Computed values

TiTaCN (R3m); DFT-PBEsol; unit cell volume (hexagonal axes): 122.8 Å³; number of atoms in the cell: 12